Calculated properties

1. AcPdScSe3 (No. 11): DFT (r2SCAN) electrons per atom (filled shells, Se 4p) 4.6, band centre from the valence band top (filled shells, Se 4p) -3.52 eV
2. SI2O6 (C2/c), N on O's site, site 8f at 0.22 0.49 0.14: r2SCAN+rVV10 with HSE06 band edges zero phonon line (electron capture at charge 0) 1.68 eV, relaxation energy (electron capture at charge 0) 1.02 eV, mean phonon energy (electron capture at charge 0) 43 meV, lower bound on the Huang Rhys factor (electron capture at charge 0) 23.9, classical barrier to nonradiative capture (electron capture at charge 0) 0.11 eV, emission peak if radiative (electron capture at charge 0) 0.66 eV
3. MnRhO4 (P21/c): r2SCAN+U field gradient Vzz (Mn) 1.94 ×10²¹ V/m², field gradient's asymmetry (Mn) 0.45, quadrupole coupling size (Mn) 15.5 MHz, highest NQR line (Mn) 4.48 MHz, field gradient Vzz (Rh) -8.10 ×10²¹ V/m², field gradient's asymmetry (Rh) 0.43
4. C12H22N4O10 (P-1): r2SCAN+rVV10 hole mass (at 2° from b) 1.6 m_e